Simulation summary

compound  space group  case  functional  remark  self-trapping energy [eV]
CuAu-ordered GaAs$_{0.5}$P$_{0.5}$  P-4m2, tetragonal  self-trapped electron polaron  r2SCAN meta-GGA  no self-trapped carrier was found  0.00